Calculated properties

A configurationally random alloy of Cu2Si0.75Ge0.25Se3 (space group Cc, monoclinic) was studied in HSE, where its theoretical bowing constant of the band gap equals 0.72 eV.

Within HSE, a random alloy of Cu2ZnGe0.625Sn0.375S4 (space group I-42m) is found to have a theoretical bowing constant of the band gap of 0.11 eV.